Simulation summary

Calculations on Ba₄Al₆O₁₂Te in I4̄3m with r2SCAN+rVV10 yield a net magnetic moment of 0.00 μB per formula unit.
With vdW-DF2, we obtain for the V-Fe-Pt compound VFe₂Pt₂ in C2/m (remark: doubtful) a net magnetic moment of 4.11 μB/formula unit.
With HSE, we obtain for ZnBe₄Te₅ (zinc beryllium telluride) in I4̄ a magnetic moment of 0.00 μB per formula unit.
With GGA-PBE, we obtain for NiPt in R-3m a magnetic moment of 0.99 μB/formula unit.
Calculations on PrFeO4 in P2/c with r²SCAN (remark: 4f moments left out) yield a total spin moment per formula unit of 0.00 μB.
With DFT-LDA, we obtain for Ca₂CrO₃Cl in P4/nmm (remark: another spin order may be lower) a net magnetic moment per formula unit of 3.00 μB.
Calculations on the Ni-W-Al compound Ni₂WAl in P1̄ with r²SCAN yield a net moment of 0.00 μB per formula unit.
Calculations on EuBaHfTiO₆ in F4̄3m with GGA-PBE (remark: another spin order may be lower) yield a total spin moment of 7.0 μB per formula unit.
With r²SCAN, we obtain for the Cu-Al-Sn compound Cu₉Al₃Sn in P4̄3m a net magnetic moment per formula unit of 0.00 μB.
Calculations on Na2ZnMnO4 in P-6m2 with GGA-PBE (remark: another spin order may be lower) yield a net moment of 2.89 μB/formula unit.
With GGA-PBEsol, we obtain for the Fe-Co-Ga compound Fe₂Co₃Ga in P2/m (remark: another spin order may be lower) a magnetic moment per formula unit of 9.55 μB.
With r²SCAN, we obtain for In₁₂RuV₃O₂₈ (indium ruthenium vanadium oxide) in Cm a magnetic moment of 0.00 μB/formula unit.